DFT results

[MACE-MPA-0 (machine-learned potential)] La2FeRuAl6 in P4/mmm, 1 + 1 superlattice: bulk modulus = 89 GPa
[EAM (force field)] Ta2Cu3Ni3 in P-6m2: bulk modulus = 202 GPa
[r²SCAN] NaSrSbCl6 in P312, on the lattice of NaCaSbCl6: bulk modulus = 27 GPa
[Stillinger-Weber (force field)] CdHgZn2Se4 in P3m1: bulk modulus = 60 GPa
[r2SCAN+rVV10] orthorhombic SiS2: bulk modulus = 17 GPa
[r²SCAN] Sc2AlB2 in Cmmm: bulk modulus = 128 GPa
[r²SCAN] Ba2TiGe2O8 in P4bm: bulk modulus = 78 GPa
[r2SCAN+rVV10] SrB2Se6 in Cmce: bulk modulus = 29 GPa
[r²SCAN] FeGa3 in P42/mnm: bulk modulus = 118 GPa
[r²SCAN] CaIr2SiAs in P4/nmm: bulk modulus = 159 GPa
[PET-OMat-S (machine-learned potential)] Y2ErAuZn2 in P-3m1: bulk modulus = 68 GPa
[r²SCAN] Sc6RhAu5 in Cmmm: bulk modulus = 119 GPa
[GGA-PBEsol] Mo2Pd2GeSi in Pmc21: bulk modulus = 222 GPa
[r2SCAN+U] CaMo(BO3)2 in C2/c: bulk modulus = 120 GPa
[GGA-PBEsol] MoTc2B2 in C2/m: bulk modulus = 329 GPa
[PET-OMat-S (machine-learned potential)] BaSr7Pb16 in Pm: bulk modulus = 27 GPa
[r²SCAN] Sc3PtC in Imma: bulk modulus = 121 GPa
[r²SCAN] TlBS3 in P21/c: bulk modulus = 22 GPa
[r2SCAN+rVV10] Pd4Te3Br4 in P-1: bulk modulus = 24 GPa
[r²SCAN] HfZrTi2P2 in I4mm: bulk modulus = 162 GPa
[r²SCAN] Sr5Cu2O8 in I4/mmm: bulk modulus = 107 GPa
[r²SCAN] GaCr3N2 in Cmcm: bulk modulus = 175 GPa
[r²SCAN] CuBe2GaSe4 in I-42m: bulk modulus = 75 GPa
[r2SCAN+U] CaMoO3 in C2/c: bulk modulus = 174 GPa